Simulation summary

- LuPtSi (Fdd2): DFT (PBEsol) (remark: doubtful: it relaxed to a cell whose proportions differ from the given one's by over 8%) unit-cell volume 453.2 Å³, number of formula units Z 8, volume per atom 18.88 Å³